Calculated properties

LaYIn₂ in P4/mmm by r2SCAN => interband ε2 (0.5 eV) 15, interband ε2 (0.75 eV) 28, interband ε2 (1 eV) 46, interband ε2 (1.25 eV) 43, interband ε2 (1.5 eV) 33, interband ε2 (2 eV) 23
Ca₂Pd₃CuAs₄ in P4̄m2 by r2SCAN => interband ε2 (3 eV) 8.3, interband ε2 (5 eV) 7.1
MgAu₆Zn₅ in Cmmm by r2SCAN => interband ε2 (3 eV) 6.3, interband ε2 (5 eV) 3.5
AgGa₆Al₁₂ in R3̄ by r2SCAN => interband ε2 (3 eV) 8.7, interband ε2 (5 eV) 1.9
Zr₂NiGe₂ in C2/m by r2SCAN => interband ε2 (3 eV) 16, interband ε2 (5 eV) 11
Ba2SrAl2Ge2 in Immm by r2SCAN => interband ε2 (0.5 eV) 5.2, interband ε2 (0.75 eV) 9.4, interband ε2 (1 eV) 9.8, interband ε2 (1.25 eV) 12, interband ε2 (1.5 eV) 12, interband ε2 (2 eV) 16
CaMg₃In₄ in P4/mmm by r2SCAN => interband ε2 (0.5 eV) 107, interband ε2 (0.75 eV) 83, interband ε2 (1 eV) 64, interband ε2 (1.25 eV) 29, interband ε2 (1.5 eV) 16, interband ε2 (2 eV) 11
Sc₄RhPt₂ in R3̄m by r2SCAN => interband ε2 (3 eV) 7.2, interband ε2 (5 eV) 11
Y₂MgRu₂ in P4/mbm by r2SCAN => interband ε2 (3 eV) 16, interband ε2 (5 eV) 5.6
CaIrPN in P4/nmm by r2SCAN => interband ε2 (0.5 eV) 0.03, interband ε2 (0.75 eV) 0.05, interband ε2 (1 eV) 0.06, interband ε2 (1.25 eV) 0.93, interband ε2 (1.5 eV) 3.9, interband ε2 (2 eV) 4.3
V2Ru3Ga in P4/mmm by r2SCAN => interband ε2 (0.5 eV) 28, interband ε2 (0.75 eV) 26, interband ε2 (1 eV) 26, interband ε2 (1.25 eV) 25, interband ε2 (1.5 eV) 29, interband ε2 (2 eV) 44
ScNiPdSn in F4̄3m by r2SCAN => interband ε2 (3 eV) 11, interband ε2 (5 eV) 9.6